## Ba2BiZnS5 in Cmc21
r2SCAN+rVV10 results
mean atomic volume: 26.0 A^3/atom

## YBi2O4I in P4/mmm
DFT-r2SCAN results
Bi–O nearest-neighbor distance: 2.24 Å
Y–O nearest-neighbor distance: 2.39 Å
Bi–I nearest-neighbor distance: 3.65 Å

## LaAg2TeO6 in P21/c
DFT-r2SCAN results
magnitude of the Ag spin magnetic moment with spin-orbit coupling: 0.21 μB
total spin magnetic moment with spin-orbit coupling: 0.99 μB per formula unit

## AlN (aluminium nitride), Li_{Al}–Ti_{Al} center
DFT-r2SCAN results
charge-state transition level (+1/0) referenced to the VBM: 0.15 eV
charge-state transition level (0/-1) referenced to the VBM: 0.86 eV
charge-state transition level (-1/-2) referenced to the VBM: 4.24 eV

## TiW2Pt2Al3 in P4mm
DFT-HSE06 results
average DOS within approximately ±0.2 eV of the Fermi level: 0.329 states/eV per atom

## La3Cu2Zn in Cmmm
DFT-r2SCAN results
plasma energy ħω_p: 4.30 eV
RMS Fermi velocity: 4.79 ×10⁵ m/s
product of resistivity and mean free path: 13.8 ×10⁻¹⁶ Ω m²
smallest principal plasma frequency: 4.14 eV
largest principal plasma frequency: 4.42 eV
ρλ product along the best axis: 12.8 ×10⁻¹⁶ Ω m²

## Ca4SmO(BO3)3 (calcium samarium oxyborate) in Cm
DFT-r2SCAN results
static ε_r: 10.5

## HoBi2O4Br in P4/mmm
DFT-r2SCAN results
zz component of the Bi electric-field-gradient tensor in its principal axis system: -23.8 ×10²¹ V/m²
Bi quadrupolar asymmetry parameter η_Q: 0.00
Bi NQCC (absolute value): 243 MHz
highest-frequency Bi NQR line: 40.5 MHz
zz component of the O electric-field-gradient tensor in its principal axis system: 6.39 ×10²¹ V/m²
O quadrupolar asymmetry parameter η_Q: 0.91

## CuCrV4O12 in C2
r2SCAN+U and HSE06 results
optical permittivity ε_opt: 5.24
phonon contribution to the static permittivity: 4.64
refractive index: 2.29
Δn: 0.153
sub-gap reflectivity R: 0.154
α_el: 32.9 Å³ per formula unit

## BaRh2Ga3 in Cmcm
DFT-r2SCAN results
Ga 4p electron count per atom (filled states): 2.2
mean energy of the filled gallium 4p states measured from the Fermi level: -3.14 eV

## Sr2CdRuO6 in C2/m
DFT-r2SCAN results
zz component of the Ru electric-field-gradient tensor in its principal axis system: 3.92 ×10²¹ V/m²
Ru quadrupolar asymmetry parameter η_Q: 0.46
Ru NQCC (absolute value): 43.6 MHz
highest-frequency Ru NQR line: 12.6 MHz

## Sr6CdSn(BO3)6 in R-3, for T = 600 K
DFT-r2SCAN results
lattice thermal conductivity κ_L of an individual 100 nm crystallite along the a axis: 1.0 W m-1 K-1
grain-interior phonon thermal conductivity parallel to b at 100 nm grain size: 1.0 W m-1 K-1
κ_L along c in a single 100 nm grain: 1.3 W m-1 K-1